Calculated properties

NaLiTaNbO6 [R3]
functional: PBEsol
volume: 11 Å³ per atom